Crystal	Space group	Method	Result
La₁₂Zn₅In	Immm, orthorhombic	r2SCAN	electron occupation of the 5s subshell per indium atom 1.2; barycentre of the filled part of the In 5s band referenced to the Fermi energy -5.18 eV; electron occupation of the 5p subshell per indium atom 2.3; barycentre of the filled part of the In 5p band referenced to the Fermi energy -1.15 eV
AgAl₃(BO₃)₄	R32, rhombohedral	r2SCAN	electron occupation of the 4d subshell per silver atom 9.4; barycentre of the filled part of the Ag 4d band referenced to the Fermi energy -2.74 eV; electron occupation of the 3p subshell per aluminum atom 0.7; barycentre of the filled part of the Al 3p band referenced to the Fermi energy -4.77 eV; electron occupation of the 2p subshell per boron atom 1.0; barycentre of the filled part of the B 2p band referenced to the Fermi energy -4.91 eV